First-principles data

| compound | symmetry | theory | formation energy [eV/atom] | experiment |
|---|---|---|---|---|
| BiPO4 | I41/amd | r2SCAN | -2.06 | BiPO4 (monoclinic, P21/c): formation enthalpy -1173 kJ/mol |
| Ga₂SrTe₄ | No. 82 | r2SCAN+rVV10 | -0.82 | - |